DFT results

Pb₃CdS₄ (P4/mmm)
functional: DFT (PBEsol)
cell volume: 194.5 Å³
number of atoms in the cell: 8

NaGeNO (Pca2₁)
functional: MACE-MPA-0+D3(BJ) (machine-learned potential)
cell volume: 207.8 Å³
number of formula units Z: 4

scandium orthotantalate (Cmmm)
functional: r2SCAN meta-GGA
cell volume: 143.4 Å³
number of formula units Z: 2

Mg₂La₂Pd (I4/mmm)
functional: BEEF-vdW
cell volume: 277.4 Å³
number of formula units Z: 2

2H-copper scandium oxide
functional: DFT (PBE)
cell volume: 104.5 Å³
number of formula units Z: 2

Sc4Sb2GeP (P-3m1)
functional: MACE-MPA-0 (machine-learned potential)
cell volume: 179.5 Å³
number of formula units Z: 1
volume per atom: 22.44 Å³

antiperovskite Co₃ZnC
functional: DFT (PBEsol)
cell volume: 50.07 Å³
number of formula units Z: 1

YSi2 (P6/mmm)
functional: DFT (PBEsol)
cell volume: 55.83 Å³
number of atoms in the cell: 3